Task: estimate the r2SCAN+U and HSE06 result for Nb2NiO6 (space group P321, No. 150).
Answer: electronic permittivity 5.40, refractive index 2.32, birefringence 0.155, reflectance below the gap 0.159, electronic polarisability 14.1 Å³ per formula unit and highest polar longitudinal frequency 870 cm-1

Q: What does r2SCANh give for ZnGa2SnN4 (space group Pc)?
A: The electronic permittivity is 5.72, the lowest optical vibration at Γ is 113 cm⁻¹ and the highest vibration at Γ, with the longitudinal shift is 729 cm⁻¹.

Q: What does HSE06 give for In2HfF6 (space group P-3m1)?
A: The electronic permittivity is 3.21, the refractive index is 1.79, the birefringence is 0.130, the reflectance below the gap is 0.080 and the electronic polarisability is 15.8 Å³ per formula unit.

Task: estimate the HSE06 result for SrBa5Te6 (space group C2/m, No. 12).
Answer: electronic permittivity 5.29, refractive index 2.30, birefringence 0.001, reflectance below the gap 0.155 and electronic polarisability 71.1 Å³ per formula unit

Task: estimate the LDA result for orthorhombic Sb2S3.
Answer: electronic permittivity 16.5
In experiments on Sb2S3 (Pnma), the electronic permittivity is 7.2 (orthorhombic, in the basal plane).

Task: estimate the HSE06 result for AlGeO3 (space group P-31m, No. 162).
Answer: electronic permittivity 3.21, refractive index 1.79, birefringence 0.079, reflectance below the gap 0.080 and electronic polarisability 5.89 Å³ per formula unit

Q: What does HSE06 give for Ni2CuAsO6 (space group R3, No. 146)?
A: The electronic permittivity is 9.86, the refractive index is 3.14, the birefringence is 0.297, the reflectance below the gap is 0.267 and the electronic polarisability is 17.1 Å³ per formula unit.

Q: What does HSE06 give for SnCuGd3S7 (space group P6_3, No. 173)?
A: The electronic permittivity is 6.67, the refractive index is 2.58, the birefringence is 0.022, the reflectance below the gap is 0.195 and the electronic polarisability is 40.9 Å³ per formula unit.

Q: What does HSE06 give for Ba2CoSe2O6Cl2 (space group Pnnm, No. 58)?
A: The electronic permittivity is 3.28, the refractive index is 1.81, the birefringence is 0.078, the reflectance below the gap is 0.083 and the electronic polarisability is 23.9 Å³ per formula unit.

Task: estimate the HSE06 result for beta-Li3PO4.
Answer: electronic permittivity 2.40, refractive index 1.55, birefringence 0.013, reflectance below the gap 0.047 and electronic polarisability 5.83 Å³ per formula unit
As measured, it has a refractive index of 1.55 (lithiophosphate, at 589 nm, least principal value).

Task: estimate the r2SCAN+U and HSE06 result for Sr2Mn3O8 (space group C2/m).
Answer: electronic permittivity 4.83, ionic permittivity 8.36, refractive index 2.20, birefringence 0.450, reflectance below the gap 0.140 and electronic polarisability 21.8 Å³ per formula unit

Task: estimate the HSE06 result for InNbF6 (space group R-3).
Answer: electronic permittivity 2.48, refractive index 1.57, birefringence 0.056, reflectance below the gap 0.050 and electronic polarisability 11.9 Å³ per formula unit